Simulation summary

We ran r2SCAN+rVV10 with HSE06 band edges on a vacant O site in C18H32CdN6O8 (C2, monoclinic) (multiplicity 4, Wyckoff letter c, fractional position 0.04, 0.62, 0.17) and found that its no. of unpaired electrons for defect charge +2 is 0.00, its no. of unpaired electrons for defect charge +1 is 1, its no. of unpaired electrons for defect charge 0 is 0.00 and its no. of unpaired electrons for defect charge -1 is 1. When a nanosheet of Hf2ZrTiS8 (Pm, monoclinic) (2-layer) is calculated with r2SCAN+D3(BJ), the cleavage energy Ecl is 0.37 J m-2. When Ba6Pd2Au (C2/m, monoclinic) is calculated with r2SCAN+rVV10, the minimum Ba–Pd interatomic distance is 3.14 Å and the minimum Ba–Au interatomic distance is 3.23 Å. We ran r2SCAN on MgZr5In6 (C2/m, monoclinic) (remark: metallic, and in good metals electrons carry most of the heat) and found that its Pugh's ratio B/G is 1.76, its P-wave velocity VP is 4.69 km/s, its transverse speed of sound is 2.66 km/s, its average speed of sound is 2.96 km/s, its Debye characteristic temperature is 315 K and its minimum lattice thermal conductivity κ_min is 0.71 W/m-K. When CuMg3O4 (Pm-3m) is calculated with r2SCAN, the imaginary part of the dielectric constant due to interband transitions at 3 eV is 0.14 and the imaginary part of the dielectric constant due to interband transitions at 5 eV is 0.49. We ran PBEsol on Ta3MoN4(110) (P2/m, monoclinic) (5.0-Å-thick slab) and found that its specific surface energy is 2.31 J m-2. When YbTe (Fm-3m) is measured, the zone-centre TO phonon is 98 cm⁻¹ (IR). When YbTe (Fm-3m, cubic) is calculated with RPBE (remark: without LO-TO splitting), the highest phonon wavenumber at q = 0 (without LO–TO splitting) is 100 1/cm. When the 155Gd Mössbauer spectrum of PbGd2Si2S8 (Cc) is calculated with r2SCAN, the average isomer shift relative to the SmPd3 source is 0.61 mm/s. We ran r2SCAN on V5S6 (P-31c) and found that its high-frequency edge of the phonon DOS is 363 1/cm, its phonon band centre is 247 1/cm, its ΘD from the first moment of the phonon DOS is 474 K, its largest frequency gap in the phonon band structure is 0 1/cm, its ZPVE is 45.9 meV/atom and its cv at 298 K is 0.541 J/(g K). When wurtzite InAs (P63mc, hexagonal) is calculated with r2SCAN+rVV10, the average linear CTE at 1000 K is 5.5 ×10⁻⁶ K⁻¹ and the average linear CTE at 1300 K is 5.5 ×10⁻⁶ K⁻¹. When C10H11NO2 (P21, monoclinic) is calculated with r2SCAN+rVV10, the 2p-projected electron count per C site in the occupied bands is 2.7, the barycentre of the filled part of the C 2p band referenced to the valence band edge Ev is -4.97 eV, the 1s-projected electron count per H site in the occupied bands is 0.7, the barycentre of the filled part of the H 1s band referenced to the valence band edge Ev is -5.05 eV, the 2p-projected electron count per O site in the occupied bands is 4.5 and the barycentre of the filled part of the O 2p band referenced to the valence band edge Ev is -3.80 eV. We ran r2SCAN on Sc2HfN3 (Immm, orthorhombic) and found that its bulk resistivity at room temperature is 10.0 micro-ohm cm. We ran r2SCAN+rVV10 on RhSbTe4 (P2/m) and found that its Te 5s-band center vs. EF (occupied states) is -11.57 eV, its 5p-projected electron count per Te site in the occupied bands is 4.1 and its Te 5p-band center vs. EF (occupied states) is -3.29 eV. When Y2S3 (Pnma, orthorhombic) is calculated with r2SCAN shifted to the HSE06 gap, the calculated absorption onset relative to the band gap is 0.69 eV, the direct absorption onset at α = 10 μm⁻¹ is 2.90 eV, the direct optical absorption coefficient α at λ = 589 nm is 0.85 per μm and the ideal PCE at 0.5 μm absorber thickness (direct transitions only) is 13.7 %. We ran r2SCAN+SOC on LaScGa4 (P6/mmm, hexagonal) and found that its ΔHf is -0.68 eV atom⁻¹. When Sc2Pt2Bi (P4/mbm) is calculated with r2SCAN, the zz component of the Sc electric-field-gradient tensor in its principal axis system is 4.31 ×10²¹ V/m², the EFG asymmetry parameter η at the Sc site is 0.45, the size of the Sc NMR quadrupolar coupling CQ is 22.9 MHz, the highest ν_NQR(Sc) is 4.81 MHz, the zz component of the Bi electric-field-gradient tensor in its principal axis system is 7.87 ×10²¹ V/m² and the EFG asymmetry parameter η at the Bi site is 0.00. When Sr2PdAu4Ga3 (P-4m2, tetragonal) is calculated with r2SCAN, the minimum Au–Ga interatomic distance is 2.53 Å, the minimum Pd–Au interatomic distance is 2.70 Å and the minimum Sr–Au interatomic distance is 3.34 Å. We ran r2SCAN+rVV10 on amorphous Ta95Hf5 oxide (remark: a learned potential made the glass) and found that its high-frequency dielectric constant ε∞ is 4.31 and its static dielectric constant is 19.9. When TmPdGe (Imm2, orthorhombic) is calculated with r2SCAN (remark: metallic, and in good metals electrons carry most of the heat), the Pugh's ratio B/G is 2.27, the P-wave velocity VP is 4.22 km/s, the transverse speed of sound is 2.22 km/s, the average speed of sound is 2.48 km/s, the Debye characteristic temperature is 279 K and the minimum lattice thermal conductivity κ_min is 0.68 W/m-K. When LaCm3O4Cl4 (Amm2, orthorhombic) is calculated with r2SCAN, the average Bader volume of La is 18.5 Å^3, the ⟨V_Bader⟩(Cm) is 17.8 Å^3, the average Bader volume of O is 12.1 Å^3 and the average Bader volume of Cl is 25.4 Å^3. We ran r2SCAN with HSE06 band edges on a N atom occupying an O lattice site in KZn2(BO3)Cl2 (R32, rhombohedral) and found that its no. of unpaired electrons for defect charge 0 is 1 and its no. of unpaired electrons for defect charge -1 is 0.00. When Pnma Sb2Se3(101) on Fm-3m CaF2(110) is calculated with r2SCAN+rVV10, the work of separation is 0.21 J m-2, the shortest interatomic distance across the interface is 2.90 Å and the interface dipole (ID) is 0.18 eV. We ran MACE-MPA-0 (machine-learned potential) on CuAgB2Se4 (I-4, tetragonal) (remark: doubtful: the cell and its end members may not have kept one structure) and found that its alloy formation enthalpy from the I-42d parent compounds CuBSe2 and AgBSe2 is 17.54 meV/atom. We ran r2SCAN+rVV10 with HSE06 band edges on H at an interstitial site in Zn4(P2S6)3 (C2/m, monoclinic) and found that its (+/-) charge transition level above the VBM is 1.60 eV and its (+/-) charge transition level below the CBM is 1.17 eV.